DFT results

With BEEF-vdW, we obtain for Ag3AuIn8 (space group P422, no. 89) a density of states within about 0.4 eV of the Fermi level of 0.366 states/eV per atom.
Calculations on PtPdNi2 (space group R3m) with DFT-PBEsol yield a volume of 12.9 Å³/atom.
With r²SCAN+U, we obtain for ZnCoF5 (space group P-1, no. 2) a nearest neighbours (Co–F) of 1.83 Å and a nearest neighbours (Zn–F) of 1.96 Å.
Calculations on a neutral Ga_{i} center in In5GaP3As3 (space group Pmm2, no. 25) (supercell size: 24 atoms, reference: pure elements) with DFT-PBEsol (remark: doubtful) yield a formation energy of 2.01 eV.
Calculations on rozenite (FeSO4·4H2O) with r²SCAN+U+rVV10 yield a bulk modulus of 39 GPa.
With DFT-PBEsol, we obtain for ordered In0.8Ga0.2P (space group I-4, no. 82) (uniaxial [100] strain of -3%) a volume of 24.0 Å³/atom.
With r²SCAN+rVV10, we obtain for a (101) slab of BeSnSb2 (space group I-42d, no. 122) (terminated by Sb over Be, from the bulk band edges) a surface electron affinity of 4.57 eV.
With r²SCAN+rVV10 with HSE06 band edges, we obtain for 1L-HfS2/1L-TeO2 an electron barrier from the lower sheet into the upper of -1.935 eV.
Calculations on a neutral V_{In} center (site 2 of 4) in In2Al2N3Sb (space group Pm, no. 6) (supercell size: 32 atoms, reference: pure elements) with DFT-PBEsol (remark: doubtful: a reported test of magnetic order or of stability may not show what is said of it) yield a formation energy of 1.00 eV.
Calculations on rocksalt cerium monosulfide with revPBE+D3 yield a bulk modulus of 96 GPa. In the lab, it shows a bulk modulus of 82 GPa (powder, isothermal, static compression).
Calculations on ScNiSn (space group Pnma, no. 62) with DFT-r2SCAN yield a formation energy of -0.65 eV/atom.
With DFT-HSE06, we obtain for Al2GaB2P5 (space group Cm, no. 8) a computed smallest direct gap of 1.158 eV.
With DFT-r2SCAN, we obtain for Ti6VGa (space group Amm2) an electrons per atom (filled shells, Ga 4p) of 2.9 and a band centre from the Fermi level (filled shells, Ga 4p) of -2.47 eV.
With DFT-PBEsol, we obtain for alpha-strontium metasilicate (space group C2/c, no. 15) (biaxially strained by +1.6% in the (100) plane, cell otherwise fixed) a lowest optical phonon at the zone centre (negative if imaginary) of 79.78 cm⁻¹.
With DFT-r2SCAN, we obtain for Ba2GdBiO6 (space group C2/m) an electron density of states mass of 0.49 m_e, an effective density of conduction states at 300 K of 8.7e+18 per cm³, a distance to the next conduction band of its spin of 1.05 eV, a hole mass of 2.4 m_e, a hole density of states mass of 4.3 m_e and an effective density of valence states at 300 K of 2.2e+20 per cm³.
Calculations on CaCo2Si2 (space group I4/mmm, no. 139) (-1.2% (001) biaxial strain) with PET-MAD-S 1.6 (machine-learned potential) yield a lowest optical phonon at the zone centre (negative if imaginary) of 219.2 cm⁻¹.